Calculated properties

ScCoZn (Imma)
functional: r2SCAN meta-GGA
unit cell volume (12 atoms): 180.8 Å³